Formula; Space group; Theory; Result
BiSbSTe2; Pm; GGA-PBEsol; "volume of the conventional unit cell (Z = 2) 305.7 Å³; volume per atom 30.57 Å³"
Y4Ni3Rh; Pmm2; r²SCAN; "volume of the conventional unit cell 163.3 Å³; number of atoms in the cell 8"
Nb3Mo3RuCu; Pmm2; r²SCAN; volume of the conventional unit cell (Z = 1) 126.7 Å³
AgHgSBr; Pmma; r²SCAN+D4; "volume of the conventional unit cell 424.2 Å³; number of formula units Z 4; volume per atom 26.51 Å³"
FeGaGe; F-43m; SCAN; volume of the conventional unit cell (12 atoms) 174.8 Å³
InGa2AlP4; Cm; LDA; "volume of the conventional unit cell 339.6 Å³; number of formula units Z 2"
Li7Cu4Si4; P-4m2; r²SCAN; volume of the conventional unit cell (15 atoms) 190.1 Å³
Li2Ag3Ni2F10; I4/mmm; r²SCAN+U; volume of the conventional unit cell (Z = 2) 421.3 Å³